## GaTe (P-3m1), temperature: 600, bands: hse06, carriers: holes, doping: 19
AMSET without the carriers' screening of phonons (r2SCAN's bands fitted to HSE06's, with spin-orbit coupling) results
fraction of hole scattering due to polar phonons in the pure crystal at 600 K: 82 %
polar optical phonon scattering rate of holes in the pure crystal at 600 K: 51.9 per ps
Seebeck coefficient calculated with AMSET at 600 K and a hole concentration of 10¹⁹ cm⁻³: 248 μV/K

## SrAl2ZrO6 (R32)
mTASK results
remark: doubtful
m_h* (harmonic average over directions): 1.659 m0

## Dy on BeTe(110)
r2SCAN results
energy per unit interface area: -2.04 J m⁻²

## Ca5Ga2Sn5 (C2/m)
r2SCAN results
ΔE_f: -0.58 eV per atom

## Cu2HgSiTe2Se2 (Fmm2)
r2SCAN results
ΔE_f: -0.23 eV per atom

## ZnAl4As4Se (R3m)
r2SCAN0 results
theoretical E_g^dir: 3.400 eV

## CuAl (Pmma), (001) surface, ending in Al over Cu
r2SCAN results
perpendicular relaxation of the outermost aluminum atoms away from the slab's central plane: -0.09 Å

## C7H19Cl2IrOP2 (Pc)
r2SCAN+rVV10 results
closest H–C contact distance: 1.09 Å
closest C–O contact distance: 1.15 Å
closest Ir–H contact distance: 1.57 Å
closest C–P contact distance: 1.81 Å
closest Ir–Cl contact distance: 2.42 Å

## C14H15BrINO2 (P-1)
r2SCAN+rVV10 results
energy above the ground-state hull: 217 meV atom⁻¹
cohesive energy (E_coh): 4.75 eV per atom
theoretical density: 2.11 g/cm^3
ΔE_f with SOC: -0.148 eV per atom

## ZrNb5C5(201) surface (C2/m)
r2SCAN results
workfunction: 3.34 eV

## Li2UAt6 (P-31m)
r2SCAN+rVV10 results
Li-site V_zz: 0.00 ×10²¹ V/m²
At-site V_zz: 18.8 ×10²¹ V/m²
asymmetry parameter of the electric field gradient at At: 0.13

## C8H4O4Sn(001) surface (C2), H-terminated, with H and C beneath
r2SCAN+rVV10 results
cleavage energy per unit area: 11.0 meV/Å²
direction-averaged surface stress (tensile positive): 0.1 N/m

## MoFeGaC (P-3m1)
r2SCAN results
plasma frequency: 2.92 eV
rms band velocity at the Fermi level: 3.12 ×10⁵ m/s
ρλ: 22.1 ×10⁻¹⁶ Ω m²
minimum unscreened plasma frequency: 1.10 eV
maximum Drude plasma frequency: 3.49 eV
resistivity × MFP along the best axis: 16.1 ×10⁻¹⁶ Ω m²

## Ga4SnS7 (Pc), electrons
HSE06+SOC results
Seebeck coefficient (1e+18 cm⁻³ doping, 900 K): -614 μV/K
Seebeck coefficient (1e+19 cm⁻³ doping, 900 K): -418 μV/K
Seebeck coefficient (1e+20 cm⁻³ doping, 900 K): -234 μV/K
Seebeck coefficient (1e+21 cm⁻³ doping, 900 K): -95 μV/K

## CuPN2 (I-42d), -2.4% uniaxial strain along [001]
r2SCAN+D4 results
average ε_∞: 6.031
isotropically averaged refractive index n(λ → ∞): 2.456
double refraction (n_e − n_o): -0.047

## BaY2F8 (C2/m)
r2SCAN results
ν of the strongest IR band: 274 cm-1
infrared intensity I_IR of the strongest IR-active phonon: 789 km/mol
total intensity of the IR-active modes: 3166 km/mol
highest polar LO phonon frequency: 504 cm-1

## Pt5Cu6Zn (Immm)
r2SCAN results
ρλ figure of merit along the worst transport axis: 14.5 ×10⁻¹⁶ Ω m²

## CaSnSe2 (P4/mmm)
r2SCAN+rVV10 results
density of states at the Fermi level: 0.002 per eV per atom

## Pb2CoTeO6 (P-1)
r2SCAN+U results
energy above the ground-state hull: 27 meV atom⁻¹
theoretical density: 8.95 g/cm^3
ΔE_f with SOC: -1.237 eV per atom
measured: Pb2CoTeO6 (cubic, Fm-3m): density = 8.994 g/cm³ (single crystal, X-ray density from cell)

## 2H-TaS2, dilute C atom occupying a S lattice site
r2SCAN+rVV10 results
solution energy E_sol at solute saturation: 2.34 eV
ΔV: 1.3 Å³ per solute atom

## Nb3Mo2Rh (P4/mmm)
r2SCAN results
C11: 379 GPa
C12: 169 GPa
C13: 135 GPa
C33: 394 GPa
C44: 42.5 GPa
C66: 57.7 GPa

## TaTi3S4Se4 (P3m1)
r2SCAN+D3(BJ) results
lowest q = 0 optical phonon frequency ν_opt (minus sign if imaginary): 14.24 cm-1

## SrRhSn (C2/m)
r2SCAN results
bulk modulus B_0: 46 GPa

## Y3Mg4Rh4 (Immm)
r2SCAN results
average volume per atom: 20.0 Å^3/atom